{"compound": "Zr3S5Te", "space_group": "P31m", "method": "rVV10", "bulk elastic modulus [GPa]": 33}
{"compound": "trigonal GeI₂La₂", "space_group": "P3̄m1", "system": "positive charge carriers (holes)", "method": "r2SCAN+SOC", "remark": "The undoped crystal's own electrons and holes change the coefficient by 10 μV/K or more up to 10¹⁹ per cm³ at 600 K and up to 10²⁰ at 900 K, and the second set's often at heavier doping and lower temperature too. Those values, of which some even have their sign reversed, hang on the gap, and on giving electrons and holes the same relaxation time. r2SCAN usually makes a gap too narrow. HSE06 gives these bands a gap of 0.55 eV", "maximum power factor divided by relaxation time at 300 K [×10¹⁰ W/(m K² s)]": 35, "maximum power factor divided by relaxation time at 600 K [×10¹⁰ W/(m K² s)]": 48, "maximum power factor divided by relaxation time at 900 K [×10¹⁰ W/(m K² s)]": 49}
{"compound": "cubic C₆CoCs₂N₆Na", "space_group": "Fm3̄m", "method": "GLLB-SC", "computed smallest direct gap [eV]": 6.587}
{"compound": "rhombohedral BiCaO₆Sr₂", "space_group": "R3̄", "method": "r2SCAN", "O-projected spin moment magnitude from a calculation with spin-orbit coupling [μB]": 0.16, "net spin magnetic moment including spin–orbit interaction [μB per formula unit]": 1.00}
{"compound": "Ba2RhBiN", "space_group": "P4/mmm", "method": "r2SCAN+rVV10", "DOS(E_F) (with SOC) [per eV per atom]": 0.36}
{"compound": "Pm-3n W(100) on Pa-3 MgTe2(100)", "method": "r2SCAN+rVV10 with HSE06 band edges", "remark": "this method failed a lab check: a barrier's change between two metals on one substrate", "n-type barrier height [eV]": 1.38, "p-type barrier height [eV]": 0.364}
{"compound": "hexagonal germanium(IV) selenide (GeSe₂)", "space_group": "P6₃mc", "system": "ε_biax = -4.5% in the (0001) plane, all other strains zero", "method": "r2SCAN+rVV10", "electronic DOS in a window of about ±0.2 eV centered on the Fermi energy [states/eV per atom]": 0.215, "strain energy per atom [meV per atom]": 57.29, "average in-plane stress (tensile positive) [GPa]": -9.862}
{"compound": "AgIn2Sn2", "space_group": "I4mm", "system": "(100) surface, 13.0 Å film", "method": "LDA", "electron work function [eV]": 4.3}
{"compound": "tetragonal BeCd₄Te₅", "space_group": "I4̄", "system": "gap: G0W0", "method": "MPB, on r2SCAN+rVV10 with the gap of G0W0@r2SCAN", "shortest anomalous-dispersion wavelength λ_min of a waveguide [nm]": 813}
{"compound": "orthorhombic AgLa₂Y", "space_group": "Imm2", "method": "r2SCAN", "lanthanum 5d occupation number per atom": 2.4, "centroid of the occupied La 5d PDOS (E_F = 0) [eV]": -1.01, "lanthanum 4f occupation number per atom": 0.1, "centroid of the occupied La 4f PDOS (E_F = 0) [eV]": -0.68, "yttrium 4d occupation number per atom": 1.9, "centroid of the occupied Y 4d PDOS (E_F = 0) [eV]": -0.92}
{"compound": "bridgmanite (magnesium metasilicate)", "space_group": "Pnma", "method": "r2SCAN shifted to the HSE06 gap", "E_onset (direct absorption, α = 1/μm) [eV]": 8.12, "computed optical absorption onset relative to E_g [eV]": 0.18, "E_onset (direct absorption, α = 10/μm) [eV]": 8.73, "589 nm absorption coefficient due to k-conserving transitions [per μm]": 0.00, "ideal solar cell efficiency for a 0.5 μm thick absorber with direct absorption only [%]": 0.0}
{"compound": "spinel magnesium indium selenide", "method": "evGW0@r2SCAN", "computed bandgap [eV]": 2.0}
{"compound": "monoclinic AuBaGa₁₁", "space_group": "C2/m", "method": "r2SCAN", "average net Bader charge per Ba atom [e]": 1.22, "average net Bader charge per Au atom [e]": -0.92, "average net Bader charge per Ga atom [e]": -0.03}
{"compound": "Sc2OIBr", "space_group": "C2/m", "method": "vdW-DF2", "computed smallest direct gap [eV]": 0.179}
{"compound": "monoclinic AlBr₄Tl", "space_group": "P2/c", "method": "r2SCAN+rVV10", "computed bandgap [eV]": 4.4}
{"compound": "hexagonal CaPd₃Pt₂", "space_group": "P6/mmm", "method": "r2SCAN", "g(E_F) [per eV per atom]": 0.78}